DFT results

r²SCAN+rVV10 gives CrTeSe4 (P2/m) an energy above the convex hull of 13 meV per atom, a cohesive energy of 3.18 eV per atom, a density of states at the Fermi level of 0.27 per eV per atom, a band value of the electronic specific heat coefficient of 3.78 mJ/(mol K²), a crystal density of 5.73 g/cm^3 and a formation energy E_f calculated with spin–orbit coupling (SOC) of -0.336 eV per atom.
r²SCAN gives Y5Zn4Al (P4/mmm) an energy above the convex hull of 2 meV per atom, a cohesive energy of 3.41 eV per atom, a density of states at the Fermi level of 0.78 per eV per atom, a band value of the electronic specific heat coefficient of 18.3 mJ/(mol K²) and a crystal density of 5.33 g/cm^3.
r²SCAN predicts that La3Si5 (Cmcm) has an energy above the convex hull of 50 meV per atom, a cohesive energy of 5.10 eV per atom, a density of states at the Fermi level of 0.54 per eV per atom, a band value of the electronic specific heat coefficient of 10.16 mJ/(mol K²) and a crystal density of 5.11 g/cm^3.
r²SCAN+rVV10 gives Ba2IrPdN (P4/mmm) an energy above the convex hull of 41 meV per atom, a cohesive energy of 4.87 eV per atom, a density of states at the Fermi level of 0.46 per eV per atom, a band value of the electronic specific heat coefficient of 5.45 mJ/(mol K²), a crystal density of 8.00 g/cm^3 and a formation energy E_f calculated with spin–orbit coupling (SOC) of -0.612 eV per atom.
r²SCAN+U predicts that CoSb2O6 (P42/mnm) has a heat capacity Cv at 50 K of 16.2 J/(mol K), a heat capacity Cv at 100 K of 58.5 J/(mol K), a heat capacity Cv at 200 K of 125.1 J/(mol K), a heat capacity Cv at 298 K of 163.8 J/(mol K), a heat capacity Cv at 600 K of 205.2 J/(mol K) and a heat capacity Cv at 1000 K of 216.9 J/(mol K).
r²SCAN+rVV10 predicts that Cs2S (Pnma) has a 50 K vibrational entropy of 39.3 J/(mol K), a 100 K vibrational entropy of 78.9 J/(mol K), a 200 K vibrational entropy of 126.6 J/(mol K), a 298 K vibrational entropy of 155.4 J/(mol K), a 600 K vibrational entropy of 207.3 J/(mol K) and a 1000 K vibrational entropy of 245.4 J/(mol K).
r²SCAN, harmonic predicts that FeCo6 (C2/m) has a vib. entropy (298 K, r2SCAN) of 185.5 J/(mol K), an ω_max(Γ) (r2SCAN, no LO-TO splitting) of 287 cm-1, a r2SCAN imaginary soft-mode frequency (most negative value, 0 if none) of 0 cm-1, a lowest Γ-point optical phonon frequency (r2SCAN, negative if imaginary) of 184 cm-1, an avg. phonon freq. (DFT, r2SCAN) of 212 cm-1 and a r2SCAN zero-point vibrational energy of 39.4 meV per atom.
r²SCAN+rVV10 predicts that La3CoTe (Pnma) has an energy above the convex hull of 0.0 meV per atom, a cohesive energy of 4.81 eV per atom, a density of states at the Fermi level of 0.41 per eV per atom, a band value of the electronic specific heat coefficient of 4.90 mJ/(mol K²), a crystal density of 6.85 g/cm^3 and a formation energy E_f calculated with spin–orbit coupling (SOC) of -0.771 eV per atom.
r²SCAN+rVV10 predicts that InAsSe (Pnma) has a 50 K vibrational entropy of 20.4 J/(mol K), a 100 K vibrational entropy of 49.5 J/(mol K), a 200 K vibrational entropy of 92.4 J/(mol K), a 298 K vibrational entropy of 120.3 J/(mol K), a 600 K vibrational entropy of 171.3 J/(mol K) and a 1000 K vibrational entropy of 209.4 J/(mol K).
r²SCAN predicts that Mg3Rh4Si (I4/mmm) has an energy above the convex hull of 1 meV per atom, a cohesive energy of 4.64 eV per atom, a density of states at the Fermi level of 0.31 per eV per atom, a band value of the electronic specific heat coefficient of 5.92 mJ/(mol K²) and a crystal density of 7.66 g/cm^3.
PBEsol+DMFT predicts that D022 VPt3 (I4/mmm) (+1.5% biaxial strain in the (100) plane, other dimensions held) has a Sommerfeld coefficient γ of 18.552 mJ/(mol K²).
r²SCAN+rVV10, harmonic, at constant volume predicts that Cs2SbH (I4mm) has a r2SCAN harmonic phonon heat capacity at 298 K of 88.4 J/(mol K).
PBEsol+DMFT gives a (110)-oriented film of V2MoMn (about 8 Å thick) a Sommerfeld coefficient γ of 14.984 mJ/(mol K²).
r²SCAN+rVV10 gives melt-quenched amorphous B0.66Zr0.16Al0.13Si0.05O0.836N0.513 (remark: a learned potential made the glass) a S_vib at room temperature of 1.49 k_B per atom and a vibrational zero-point energy of 117 meV per atom.
r²SCAN predicts that a-Fe82B12Co6 (remark: a learned potential made the glass) has a S_vib at room temperature of 3.20 k_B per atom and a vibrational zero-point energy of 44.1 meV per atom.
PBEsol+DMFT gives MoGa (R-3m) a Sommerfeld coefficient γ of 3.212 mJ/(mol K²).
r²SCAN+DMFT at 600 K with a fixed double counting gives Hf2Ti3C4 (C2/m) a minimum of the magnetic-ion character at the VBM and at the CBM (DMFT, 0 if gapless or if the gap is set by a wide band) of 0.00 % and an electronic heat capacity coefficient by DMFT of 5.4 mJ/(mol K²).
r²SCAN gives BiAlCrO6 (P42nm) a heat capacity Cv at 50 K of 15.3 J/(mol K), a heat capacity Cv at 100 K of 52.2 J/(mol K), a heat capacity Cv at 200 K of 122.4 J/(mol K), a heat capacity Cv at 298 K of 163.8 J/(mol K), a heat capacity Cv at 600 K of 205.2 J/(mol K) and a heat capacity Cv at 1000 K of 216.9 J/(mol K).
r²SCAN gives Ca2MgGeN (P4/mmm) an energy above the convex hull of 79 meV per atom, a cohesive energy of 3.69 eV per atom, a density of states at the Fermi level of 0.36 per eV per atom, a band value of the electronic specific heat coefficient of 4.20 mJ/(mol K²) and a crystal density of 3.21 g/cm^3.
r²SCAN+U predicts that NiRhF6 (R-3) has a 50 K vibrational entropy of 10.4 J/(mol K), a 100 K vibrational entropy of 42.4 J/(mol K), a 200 K vibrational entropy of 114.4 J/(mol K), a 298 K vibrational entropy of 173.6 J/(mol K), a 600 K vibrational entropy of 297.6 J/(mol K) and a 1000 K vibrational entropy of 396.0 J/(mol K).
r²SCAN predicts that Sc2SiTe (R-3m) has an energy above the convex hull of 45 meV per atom, a cohesive energy of 4.82 eV per atom, a density of states at the Fermi level of 0.15 per eV per atom, a band value of the electronic specific heat coefficient of 1.40 mJ/(mol K²), a crystal density of 4.40 g/cm^3 and a formation energy E_f calculated with spin–orbit coupling (SOC) of -1.068 eV per atom.
r²SCAN+rVV10 predicts that Rb2CrNpS4 (P2/m) has an energy above the convex hull of 78 meV per atom, a cohesive energy of 4.33 eV per atom, a density of states at the Fermi level of 0.25 per eV per atom, a band value of the electronic specific heat coefficient of 4.80 mJ/(mol K²), a crystal density of 4.88 g/cm^3 and a formation energy E_f calculated with spin–orbit coupling (SOC) of -1.487 eV per atom.
PBEsol+DMFT predicts that Nb2CoSi3 (Cmmm) has a Sommerfeld coefficient γ of 10.776 mJ/(mol K²).
r²SCAN gives CaPt4Sn2 (P42/mnm) an energy above the convex hull of 165 meV per atom, a cohesive energy of 5.10 eV per atom, a density of states at the Fermi level of 0.40 per eV per atom, a band value of the electronic specific heat coefficient of 6.65 mJ/(mol K²), a crystal density of 12.9 g/cm^3 and a formation energy E_f calculated with spin–orbit coupling (SOC) of -0.586 eV per atom.